Compound; Space group; System; Theory; Remark; Result; experiment
CuPN2; I-42d; -; DFT (r2SCAN); -; formation energy -0.2 eV per atom; -
rhombohedral SnZnF6; R-3; holes; HSE06 with spin–orbit coupling; -; "Seebeck coefficient at 300 K (doping 1e+18 per cm³) 780 μV/K; Seebeck coefficient at 300 K (doping 1e+19 per cm³) 582 μV/K; Seebeck coefficient at 300 K (doping 1e+20 per cm³) 384 μV/K; Seebeck coefficient at 300 K (doping 1e+21 per cm³) 185 μV/K"; -
wurtzite CoO; P63mc; -; r2SCAN+U+rVV10; -; net magnetic moment 0.0 μB per atom; -
monoclinic HgCu2GeTe3Se(111) surface; Cm; -; r2SCAN+rVV10; -; surface energy 0.5 J/m²; -
monoclinic HgMgCd4Se5Te; Cm; -; LMBJ; -; hole mass (harmonic mean over directions) 0.451 m_e; -
monoclinic RbSbO2; C2/c; -; DFT (r2SCAN); -; "density 4.71 g/cm³; energy above competing phases -37 meV/atom; cohesive energy 3.88 eV/atom"; -
double perovskite LiBa2ReO6; Fm-3m; -; DFT (r2SCAN); -; highest polar longitudinal frequency 719 cm-1; -
monoclinic FrGaSe2O8; C2/m; -; r2SCAN shifted to the HSE06 gap; -; "onset of direct absorption at 1 per μm 5.52 eV; calculated onset above band gap 0.51 eV; onset of direct absorption at 10 per μm 6.35 eV; direct absorption at 589 nm 0.00 per μm; efficiency of an ideal solar cell 0.5 μm thick by direct absorption 0.0 %"; -
Ti5Fe4In; P4/mmm; -; DFT (r2SCAN); -; volume 15 Å³ per atom; -
K3TlU2Se6; C2/m; -; r2SCAN+rVV10; -; mean electron effective mass 28.00 electron masses; -
triclinic InHg2CsCl4; P1; -; r2SCAN+rVV10; -; "calculated least direct gap 2.68 eV; calculated band gap with spin-orbit coupling 2.46 eV"; -
MnP-type NiGe; -; +1.6% biaxial strain in the (010) plane; DFT (PBEsol); without LO-TO splitting; highest zone-center phonon frequency 273 cm⁻¹; -
monoclinic Ga2CaBr4; C2/m; -; r2SCAN+rVV10 shifted to the HSE06 gap; -; "refractive index at 589 nm (along c) 2.23; refractive index at 589 nm (along b) 2.25; refractive index at 589 nm (perpendicular to the bc plane) 2.57"; -
triclinic Co7SrF16; P1; -; r2SCAN+U; -; density 4.55 g/cm³; -
hexagonal MoSe2; P-6m2; -; HSE06+D3; -; mean electron effective mass 0.55 electron masses; MoSe2 (P63/mmc): electron mass = 0.8 m_e (monolayer)
tetragonal Mn2LaBSi2; P4/mmm; neutral vacancy on the La sublattice (V_La), 24-atom cell; r2SCAN+rVV10; -; "density of states within about 0.4 eV of the Fermi level 0.382 states/eV per atom; spin polarisation near the Fermi level -1.37 %; net spin moment of the cell 20.44 μB; largest spin moment on one atom 2.755 μB"; -
tetragonal Sr2OPo; P4/nmm; neutral vacancy on the Sr sublattice (V_Sr) (10-fold site), 32-atom cell; optB86b-vdW; -; "calculated widest gap near the Fermi level 1.015 eV; calculated gap between filled and empty levels 0.486 eV"; -
Ag9Au2Sn; P4/mmm; -; DFT (r2SCAN); -; "shear modulus 24.8 GPa; Young's modulus 69.0 GPa; Poisson ratio 0.39; density 11.5 g/cm³; hydrostatic bulk modulus 104 GPa; universal anisotropy index 1.3"; -
Ni0.75Cu0.25O; Fm-3m; random alloy; r2SCAN+U; -; "mean nearest neighbour distances (Ni–O) 2.09 Å; mean nearest neighbour distances (Cu–O) 2.12 Å"; -
monoclinic Ti3ZrSi4; Cm; -1% uniaxial strain along [100]; MACE-MPA-0 (machine-learned potential); without LO-TO splitting; highest zone-center phonon frequency 420 cm⁻¹; -
rhombohedral BiTlLi2Br6; R-3; -; hybrid DFT (HSE06); -; "density 4.383 g/cm³; mean distance to the nearest neighbour 2.813 Å; lattice constant a 7.022 Å; lattice constant c 24.14 Å; mean distance from the Bi site to its 6 nearest neighbours 2.864 Å"; -
Ca3Pd2Ga2; Pbcm; -; DFT (r2SCAN); -; volume 23 Å³ per atom; -
orthorhombic CuNi2Ba2N2; Cmce; -; DFT (r2SCAN); -; volume 20 Å³ per atom; -
tetragonal Ir4Rh4Fe; I4/mmm; -; DFT (r2SCAN); -; "magnetisation 0.19 T; spin polarisation at Fermi level 10 %"; -
cubic In4ZnCdO8; F-43m; -; DFT (PBEsol); -; "shear modulus (Hill average) 50.62 GPa; Young's modulus (Hill average) 136.0 GPa; elastic constant C11 193.8 GPa; elastic constant C12 119.6 GPa; elastic constant C44 62.30 GPa"; -
monoclinic PaCaTl2S4; P2/m; -; r2SCAN+rVV10; -; "electrons per atom (filled shells, Tl 6s) 1.9; band centre from the Fermi level (filled shells, Tl 6s) -5.96 eV; electrons per atom (filled shells, Tl 6p) 0.9; electrons per atom (filled shells, Pa 6d) 2.5; electrons per atom (filled shells, Pa 5f) 1.7; band centre from the Fermi level (filled shells, Pa 5f) -2.04 eV"; -
monoclinic FeY4As4O; Pc; -; r2SCAN+rVV10; -; calculated band gap 0.0 eV; -
In2Tl2Al3As7; R3m; -; SevenNet-0 (machine-learned potential); -; bulk modulus 51 GPa; -
tetragonal AgO; -; -; HSE06 with spin–orbit coupling; -; "undoped Seebeck coefficient (600 K) -177 μV/K; undoped Seebeck coefficient (900 K) -99 μV/K"; -
rhombohedral In2SeS; R3m; -; r2SCAN+rVV10; -; "elastic constant (C11) 80.5 GPa; elastic constant (C12) 32.4 GPa; elastic constant (C13) 20.1 GPa; elastic constant (C33) 45.0 GPa; elastic constant (C44) 14.8 GPa; elastic constant (C14) 0.3 GPa"; -
monoclinic MnAgP2O7; P2_1/c; -; r2SCAN+U; -; "field gradient Vzz (Ag) -7.17 ×10²¹ V/m²; field gradient's asymmetry (Ag) 0.12; field gradient Vzz (Mn) -5.40 ×10²¹ V/m²; field gradient's asymmetry (Mn) 0.66; quadrupole coupling size (Mn) 43.1 MHz; highest NQR line (Mn) 12.1 MHz"; -
TaVGaC; P-6m2; -; DFT (r2SCAN); -; calculated band gap 0.0 eV; -